DFT results

DFT-r2SCAN gives YTaO4 (Cmc21) a conventional cell volume of 315.6 Å³ and a number of atoms in the cell of 24.